At the SevenNet-0+D3(BJ) (machine-learned potential) level, GaSbSe2Te [R3m] shows a unit cell volume (hexagonal axes, 15 atoms) of 382.4 Å³ and a volume per atom of 25.49 Å³.

According to DFT-r2SCAN, FePtAl2 [Fm-3m] has a unit cell volume of 211.2 Å³, a number of formula units Z of 4 and a volume per atom of 13.20 Å³.

At the r2SCAN+U level, Ni3Cr2Ti(PO4)6 [R3] shows a unit cell volume (hexagonal axes, Z = 3) of 1256 Å³.

According to DFT-r2SCAN, triclinic Zr3Cu2AuGa3Sn3 [P-1, no. 2] has a unit cell volume (12 atoms) of 219.9 Å³.

According to r2SCANh, dolomite (CaMg(CO3)2) has a unit cell volume (hexagonal axes, 30 atoms) of 317.4 Å³.

At the optB88-vdW level, tetragonal ScCu2 [I4/mmm, no. 139] shows a unit cell volume (Z = 2) of 90.78 Å³.

At the DFT-r2SCAN level, Gd6FeCuCd [Immm] shows a unit cell volume (36 atoms) of 977.8 Å³.

At the DFT-r2SCAN level, monoclinic SrPbCdO4 [P2/m, no. 10] shows a unit cell volume (Z = 2) of 203.0 Å³.

At the DFT-PBEsol level, orthorhombic MgCdZn3Te5 [Imm2, no. 44] shows a unit cell volume of 603.2 Å³ and a number of atoms in the cell of 20.

According to DFT-PBEsol, rhombohedral ScAl5N6 [R3, no. 146] has a unit cell volume (hexagonal axes, Z = 3) of 395.5 Å³.

At the DFT-r2SCAN level, tetragonal BiCuOSe [P4/nmm, no. 129] shows a unit cell volume (Z = 2) of 138.6 Å³ and a volume per atom of 17.33 Å³.

According to PET-OMat-S (machine-learned potential), orthorhombic Ru7Ni3 [Amm2, no. 38] has a unit cell volume (20 atoms) of 259.6 Å³ and a volume per atom of 12.98 Å³.

According to DFT-r2SCAN, CaCr2Se4 [P2/m] has a unit cell volume of 160.3 Å³, a number of atoms in the cell of 7 and a volume per atom of 22.90 Å³.

According to r2SCAN+rVV10, orthorhombic Sn4OSe3 [Pmn2_1, no. 31] has a unit cell volume (16 atoms) of 396.0 Å³.

At the DFT (LDA) level, hexagonal BSb [P6_3/mmc, no. 194] shows a unit cell volume (4 atoms) of 89.86 Å³.

At the DFT-r2SCAN level, orthorhombic GdOS [Cmce, no. 64] shows a unit cell volume (24 atoms) of 412.8 Å³.

At the SevenNet-0 (machine-learned potential) level, Mg2TiVIr2Zn2 [P-4m2] shows a unit cell volume (8 atoms) of 121.2 Å³.

At the PET-OMat-S (machine-learned potential) level, inverse Heusler Mn2CoAl shows a unit cell volume of 185.7 Å³, a number of formula units Z of 4 and a volume per atom of 11.61 Å³.

According to DFT-PBE, antiperovskite MgCCo3 [Pm-3m, no. 221] has a unit cell volume of 53.64 Å³ and a number of atoms in the cell of 5.

According to DFT (LDA), tetragonal In2BP2As [I-4m2, no. 119] has a unit cell volume of 243.0 Å³, a number of atoms in the cell of 12 and a volume per atom of 20.25 Å³.

According to DFT-r2SCAN, Mo2InGaO8 [Imm2] has a unit cell volume (24 atoms) of 271.1 Å³.

According to r2SCAN+D3(BJ), monoclinic HfZrTiS3Se3 [Cm, no. 8] has a unit cell volume of 409.5 Å³ and a number of atoms in the cell of 18.

According to r2SCAN+rVV10, trigonal BeTiN2 [P3m1, no. 156] has a unit cell volume (4 atoms) of 35.20 Å³.

At the DFT-PBEsol level, Ba2Ag3In6 [P-62m] shows a unit cell volume of 295.5 Å³ and a number of formula units Z of 1.